First-principles data

r²SCAN+rVV10 gives monoclinic Y2ZrN2S2 (P2_1/m) a density of 4.71 g/cm³ and a cohesive energy of 6.51 eV per atom. r²SCAN gives tetragonal Zr4MnCu (I422) (no spin) a density of 7.02 g/cm³, a cohesive energy of 4.94 eV per atom and a N(EF) of 1.299 per eV per atom. r²SCAN predicts that cubic AlSe (Fm-3m) has a density of 4.382 g/cm³, an average nearest-neighbor distance ⟨dNN⟩ of 2.718 angstrom, a cell length a of 5.436 angstrom and a ⟨d⟩ from the Al site to its 6 NNs of 2.718 angstrom. r²SCAN predicts that triclinic PdHf2O5 (P-1) (no spin) has a density of 9.52 g/cm³, a cohesive energy of 6.81 eV per atom and a N(EF) of 0.076 per eV per atom. r²SCAN predicts that orthorhombic LaPdGe (Pnma) has a density of 7.95 g/cm³, a formation energy with respect to competing phases of 50 meV per atom, a cohesive energy of 4.94 eV per atom and a N(EF) of 0.89 per eV per atom. r²SCAN+rVV10 predicts that amorphous Nb–Ti–O (20.6 at.% Nb, 9.3 at.% Ti and 70.1 at.% O) (remark: a learned potential made the glass) has a density of 4.19 g/cm³. r²SCAN predicts that triclinic Ru9O10 (P-1) has a density of 8.478 g/cm³, an average nearest-neighbor distance ⟨dNN⟩ of 1.990 angstrom, a cell length a of 5.331 angstrom, a b of 5.495 angstrom, a unit-cell edge length c of 7.758 angstrom and a ⟨d⟩ from the Ru site to its 6 NNs of 2.221 angstrom. r²SCAN gives trigonal ScAl5N5 (P3m1) a density of 3.32 g/cm³, a formation energy with respect to competing phases of 57 meV per atom, a cohesive energy of 5.72 eV per atom and a N(EF) of 0.08 per eV per atom. r²SCAN predicts that amorphous FeSiBP (atomic ratio Fe:Si:B:P = 57:20:5:18) (remark: a learned potential made the glass) has a density of 6.23 g/cm³. r²SCAN predicts that tetragonal ScNb4C4N (P4/nmm) has a density of 7.06 g/cm³, a formation energy with respect to competing phases of 8 meV per atom, a cohesive energy of 7.44 eV per atom and a N(EF) of 0.27 per eV per atom. r²SCAN gives orthorhombic Cs3YSb2 (Ibam) a density of 3.95 g/cm³, a formation energy with respect to competing phases of -16 meV per atom and a cohesive energy of 2.71 eV per atom. r²SCAN predicts that tetragonal NiBeSi (P4/nmm) has a density of 4.49 g/cm³, a cohesive energy of 4.51 eV per atom and a N(EF) of 0.374 per eV per atom. r²SCAN gives HfZn3Ga3 (P4/mmm) a density of 8.32 g/cm³, a formation energy with respect to competing phases of 96 meV per atom, a cohesive energy of 2.90 eV per atom and a N(EF) of 0.29 per eV per atom. HSE predicts that La2Y3ScS9 (P3m1) has a density of 4.077 g/cm³, an average nearest-neighbor distance ⟨dNN⟩ of 2.738 angstrom, a cell length a of 4.404 angstrom, a unit-cell edge length c of 21.30 angstrom and an average distance from the S site to its first coordination shell of 3.050 angstrom. GGA-PBEsol gives tetragonal Mn2InAl (P4/mmm) a density of 7.269 g/cm³, an average nearest-neighbor distance ⟨dNN⟩ of 2.632 angstrom, a cell length a of 2.819 angstrom, a unit-cell edge length c of 7.235 angstrom and a ⟨d⟩ from the Al site to its 12 NNs of 2.653 angstrom. Measurements on MoB2 (AlB2 type, P6/mmm) find a density of 7780 kg/m³, or 7.78 g/cm³. GGA-PBEsol predicts that rhombohedral MoB2 (R-3m) has a density of 7.32 g/cm³, a formation energy with respect to competing phases of 50 meV per atom and a N(EF) of 0.28 per eV per atom. GGA-PBEsol predicts that orthorhombic Sc6Co3InGa2 (Cmmm) has a density of 5.681 g/cm³, an average nearest-neighbor distance ⟨dNN⟩ of 2.735 angstrom, a cell length a of 4.473 angstrom, a b of 13.42 angstrom, a unit-cell edge length c of 6.823 angstrom and a mean bond length at the In site for 12-fold coordination of 3.027 angstrom. r²SCAN predicts that tetragonal GaAlPN (P-4m2) has a density of 3.891 g/cm³, an average nearest-neighbor distance ⟨dNN⟩ of 2.076 angstrom, a cell length a of 3.507 angstrom, a unit-cell edge length c of 9.833 angstrom and a ⟨d⟩ from the N site to its 4 NNs of 2.017 angstrom. r²SCAN predicts that tetragonal AlZr2SiSe2 (P-4m2) has a density of 5.72 g/cm³, a formation energy with respect to competing phases of 39 meV per atom, a cohesive energy of 5.24 eV per atom and a N(EF) of 0.18 per eV per atom. r²SCAN gives Co8Ni (I4/mmm) a density of 9.05 g/cm³, a cohesive energy of 4.68 eV per atom and a N(EF) of 0.73 per eV per atom. r²SCAN gives orthorhombic Sc4O (Cmce) a density of 3.36 g/cm³, a formation energy with respect to competing phases of 20 meV per atom, a cohesive energy of 5.06 eV per atom and a N(EF) of 0.79 per eV per atom. r²SCAN+rVV10 predicts that amorphous SiAsSe (atomic ratio Si:As:Se = 13:31:56) (remark: a learned potential made the glass) has a density of 3.95 g/cm³. r²SCAN predicts that trigonal Rb2Ba3Ta2W2O15 (P-3m1) has a density of 7.30 g/cm³, a formation energy with respect to competing phases of 12 meV per atom and a cohesive energy of 6.33 eV per atom. r²SCAN+rVV10 predicts that amorphous InGeSe (atomic ratio In:Ge:Se = 11:19:70) (remark: a learned potential made the glass) has a density of 4.563 g/cm³, a modulus of elasticity in tension of 17.571 GPa, a mean coordination number of 2.773, an average distance between bonded atoms of 2.476 angstrom and an energy of formation of -0.255 eV per atom. r²SCAN+rVV10 gives Ba2CuAsP (Pmmn) (remark: elastically unstable) a density of 5.17 g/cm³. r²SCAN gives Zr5S2 (C2/c) a density of 6.28 g/cm³, a formation energy with respect to competing phases of 58 meV per atom, a cohesive energy of 5.92 eV per atom and a N(EF) of 0.56 per eV per atom. r²SCAN gives cubic Y3Ga3Ti2O12 (Ia-3d) a density of 5.33 g/cm³, a formation energy with respect to competing phases of 62 meV per atom and a cohesive energy of 6.28 eV per atom. r²SCAN+rVV10 predicts that amorphous In–Sn–W–Zn–O (16.9 at.% In, 7 at.% Sn, 7 at.% W, 4.2 at.% Zn and 64.8 at.% O) (remark: a learned potential made the glass) has a density of 6.712 g/cm³, a modulus of elasticity in tension of 86.607 GPa, an average cation CN of 5.388, an average distance between bonded atoms of 2.054 angstrom and an energy of formation of -1.890 eV per atom. r²SCAN+rVV10 predicts that YCBr (C2/m) has a density of 4.67 g/cm³, a formation energy with respect to competing phases of -9 meV per atom, a cohesive energy of 5.82 eV per atom and a N(EF) of 0.24 per eV per atom. r²SCAN predicts that orthorhombic ZnTi6N4 (Cmcm) has a density of 5.49 g/cm³, a formation energy with respect to competing phases of 25 meV per atom, a cohesive energy of 5.96 eV per atom and a N(EF) of 0.46 per eV per atom. r²SCAN gives amorphous Fe38B29Co20Ta13 (remark: a learned potential made the glass) a density of 9.453 g/cm³ and an energy of formation of -0.058 eV per atom. r²SCAN+rVV10 gives tetragonal Hg2CdSeS2 (I-4m2) a density of 6.86 g/cm³, a formation energy with respect to competing phases of 30 meV per atom and a cohesive energy of 2.34 eV per atom.